First-principles data

Formula & Symmetry & Case & Theory & Remark & Result \\
\hline
Ni6SnTeSe & I4mm & - & HSE06 hybrid DFT & - & magnitude of the largest Ni magnetic moment within atomic spheres 0.83 μB \\
GaTeSiAs & - & 2D form, two monolayers in the same orientation, tellurium above tellurium & HSE12 & doubtful & ionisation energy 5.99 eV \\
C8H12HgN2S2 & C2/c & - & HSE06 hybrid DFT & - & calculated electronic band gap 3.15 eV \\
intermetallic Hf2MoZn & P4/mmm & - & r2SCAN meta-GGA & - & wavelength at the reflectance minimum 510 nm; dip reflectivity R_dip 44 % \\
intermetallic Ba5Pt2In & Immm & - & r2SCAN meta-GGA & - & visible transmittance T_vis at a film thickness of 10 nm 56 %; spectral extent of optical hyperbolicity 0.00 eV; average interband ε₂ between 800 and 2500 nm 26 \\
YbPo(1 1 1) surface & Fm-3m & top layer half a plane of Yb, then Po & r2SCAN+rVV10 & - & surface formation energy 1.01 J m⁻² \\
La3Ag9Al2 & Immm & - & r2SCAN meta-GGA & - & spectral extent of optical hyperbolicity 0.00 eV; average interband ε₂ between 800 and 2500 nm 49 \\
intermetallic La3Cu2Ag & P4/mmm & - & r2SCAN meta-GGA & - & occupation n_5d per La atom 2.3; barycentre of the filled part of the La 5d band referenced to the Fermi energy -1.79 eV; occupation n_4f per La atom 0.2; barycentre of the filled part of the La 4f band referenced to the Fermi energy -1.38 eV; occupation n_3d per Cu atom 9.7; barycentre of the filled part of the Cu 3d band referenced to the Fermi energy -3.02 eV \\